DFT results

Crystal & Symmetry & Method & T_Curie [K] & Magnetic transition temperature (MFA) [K] & Weiss temperature [K] & Magnon bandwidth W [meV] \\
\hline
Sr3Fe2GaO9 & P-3m1 & r2SCAN & 352 & 505 & 505 & 140 \\